{"compound": "PmSeCl", "space_group": "P2_1/m", "method": "r2SCAN+rVV10 shifted to the HSE06 gap", "remark": "4f levels left out", "absorption threshold for vertical transitions at α = 1 μm⁻¹ [eV]": 3.18, "theoretical E_onset − Eg [eV]": 0.19, "absorption threshold for vertical transitions at α = 10 μm⁻¹ [eV]": 3.57, "α_dir(589 nm) [per μm]": 0.00, "ideal PCE at 0.5 μm absorber thickness (direct transitions only) [%]": 2.7}
{"compound": "C2H4K2N2O5", "space_group": "P2_1/c", "method": "r2SCAN+rVV10 shifted to the HSE06 gap", "absorption threshold for vertical transitions at α = 1 μm⁻¹ [eV]": 4.52, "theoretical E_onset − Eg [eV]": 0.02, "absorption threshold for vertical transitions at α = 10 μm⁻¹ [eV]": 4.54, "α_dir(589 nm) [per μm]": 0.00, "ideal PCE at 0.5 μm absorber thickness (direct transitions only) [%]": 0.0}